DFT results

Task: estimate the DFT-r2SCAN result for Ba2LuNbO6 in Fm-3m, No. 225.
Answer: cell volume (Z = 4) 589.6 Å³